Computed values

Task: estimate the r²SCAN result for tetragonal ordered Mg0.75Zn0.25Pd3 (space group P4/mmm).
Answer: reflectance trough wavelength 500 nm and dip reflectance 58 %

Q: What does r²SCAN give for tetragonal Ca2InSn (space group P4/mmm)?
A: The reflectance trough wavelength is 460 nm and the dip reflectance is 44 %.

Q: What does r²SCAN give for tetragonal Cu4La3Y (space group P4/mmm)?
A: The reflectance trough wavelength is 560 nm and the dip reflectance is 45 %.

Task: estimate the r²SCAN result for La4Al3O10 (space group I4/mmm).
Answer: reflectance trough wavelength 570 nm and dip reflectance 10 %

Task: estimate the r²SCAN result for orthorhombic GaRhRuY2 (space group Imm2).
Answer: reflectance trough wavelength 550 nm and dip reflectance 45 %

Task: estimate the r²SCAN result for tetragonal Al2Cu2Hf2NiRh (space group P-4m2).
Answer: reflectance trough wavelength 560 nm and dip reflectance 38 %

Q: What does r²SCAN give for YGa6 (space group P4/nbm)?
A: The reflectance trough wavelength is 520 nm and the dip reflectance is 63 %.

Q: What does r²SCAN give for MgCu2Si (space group Cmcm)?
A: The reflectance trough wavelength is 430 nm and the dip reflectance is 43 %.

Task: estimate the r2SCAN+rVV10 result for Ba2GaBiSb (space group Pmmn).
Answer: reflectance trough wavelength 400 nm and dip reflectance 33 %

Task: estimate the r²SCAN result for hexagonal CTeTi2 (space group P6_3/mmc).
Answer: reflectance trough wavelength 400 nm and dip reflectance 37 %

Task: estimate the r²SCAN result for tetragonal CrFeTiV (space group P4mm).
Answer: reflectance trough wavelength 530 nm and dip reflectance 52 %

Q: What does r2SCAN+U give for cubic Ba4CrO12Ta3 (space group Im-3m)?
A: The reflectance trough wavelength is 710 nm and the dip reflectance is 2 %.

Task: estimate the r²SCAN result for tetragonal Ga4Ta2Y (space group I4/mmm).
Answer: reflectance trough wavelength 440 nm and dip reflectance 46 %

Q: What does r²SCAN give for Mg2RuAl3 (space group P63/mmc)?
A: The reflectance trough wavelength is 430 nm and the dip reflectance is 50 %.

Task: estimate the r²SCAN result for Ca2MgScS4 (space group P2/m).
Answer: reflectance trough wavelength 600 nm and dip reflectance 8 %

Task: estimate the r²SCAN result for Ca2MgPd3Ga4 (space group P-4m2).
Answer: reflectance trough wavelength 390 nm and dip reflectance 33 %

Task: estimate the r²SCAN result for NbCo8 (space group I4/mmm).
Answer: reflectance trough wavelength 520 nm and dip reflectance 59 %

Q: What does r²SCAN give for hexagonal Ca3CuIn3Si2 (space group P-62m)?
A: The reflectance trough wavelength is 400 nm and the dip reflectance is 52 %.

Q: What does r²SCAN give for PrB6 (space group Pm-3m)?
A: The reflectance trough wavelength is 600 nm and the dip reflectance is 4 %.

Task: estimate the r²SCAN result for rhombohedral Ru4Sc3Th (space group R-3m).
Answer: reflectance trough wavelength 420 nm and dip reflectance 45 %

Task: estimate the r²SCAN result for tetragonal Al4RhZn (space group I4_1/amd).
Answer: reflectance trough wavelength 500 nm and dip reflectance 40 %

Task: estimate the r²SCAN result for monoclinic Ca2Ir2Sn (space group C2/c).
Answer: reflectance trough wavelength 660 nm and dip reflectance 42 %

Task: estimate the r²SCAN result for cubic CrFeV2 (space group Fm-3m).
Answer: reflectance trough wavelength 410 nm and dip reflectance 50 %

Task: estimate the r2SCAN+rVV10 result for monoclinic Bi2La4N2Sb (space group C2/m).
Answer: reflectance trough wavelength 440 nm and dip reflectance 36 %

Task: estimate the r²SCAN result for rhombohedral C2N2NbZr3 (space group R-3m).
Answer: reflectance trough wavelength 470 nm and dip reflectance 18 %

Task: estimate the r²SCAN result for hexagonal GaHf2 (space group P6_3/mmc).
Answer: reflectance trough wavelength 570 nm and dip reflectance 46 %

Q: What does r²SCAN give for tetragonal LaNiSb2 (space group P4/nmm)?
A: The reflectance trough wavelength is 430 nm and the dip reflectance is 38 %.

Task: estimate the r²SCAN result for cubic Co3NPt (space group Pm-3m).
Answer: reflectance trough wavelength 390 nm and dip reflectance 42 %

Q: What does r²SCAN give for MgTiPd2Ga2 (space group P-3m1)?
A: The reflectance trough wavelength is 460 nm and the dip reflectance is 46 %.

Task: estimate the r²SCAN result for orthorhombic MgOSc3 (space group Pmmm).
Answer: reflectance trough wavelength 470 nm and dip reflectance 43 %

Task: estimate the r²SCAN result for La3Ni2Ga4 (space group C2/m).
Answer: reflectance trough wavelength 560 nm and dip reflectance 49 %

Q: What does r²SCAN give for tetragonal CuRu4Y5 (space group P4/mmm)?
A: The reflectance trough wavelength is 410 nm and the dip reflectance is 36 %.